First-principles data

[r²SCAN+U] Ca8Mg5Fe2Si16O48 (No. 5): cell volume (Z = 2) = 1760 Å³, volume per atom = 11.14 Å³
[PBEsol] ZrGe2 (Cmcm): cell volume = 212.9 Å³, number of atoms in the cell = 12